{"compound": "RbKScSbTe₄", "space_group": "P2/m", "method": "HSE06 hybrid DFT", "mixing enthalpy with respect to P2/m K₂ScSbTe₄ and P2/m Rb₂ScSbTe₄ [meV/atom]": 4.866}